{"formula": "4H-germanium carbide", "xc": "DFT-r2SCAN", "cell volume (8 atoms) [Å³]": 95.42}